compound, space group, system, theory, result
TiMoRh3Co3, P4mm, "+1.6% biaxial strain in the (001) plane, other dimensions held", DFT-LDA, mean density of states in a window of roughly ±0.2 eV centred on E_F 0.894 states/eV per atom
SrIr2, #227, -, GGA-PBEsol, mean density of states in a window of roughly ±0.2 eV centred on E_F 1.018 states/eV per atom; unscreened plasma energy averaged over polarisation directions 3.370 eV; ρ × λ (directional average) 13.22 10⁻¹⁶ Ω m²